First-principles data

LaInO3(110) [Pnma]/MoSe2(0001) [P63/mmc] was studied in r2SCAN+rVV10 with HSE06 band edges, where its valence band discontinuity ΔEv (positive if higher in LaInO3) equals -0.830 eV and its conduction band discontinuity ΔEc (positive if higher in LaInO3) equals 2.12 eV.

Within r2SCAN+rVV10 with HSE06 band edges, MgO(100) [Fm-3m]/InS(010) [Pnnm] is found to have a valence band discontinuity ΔEv (positive if higher in MgO) of 0.380 eV and a conduction band discontinuity ΔEc (positive if higher in MgO) of 5.19 eV.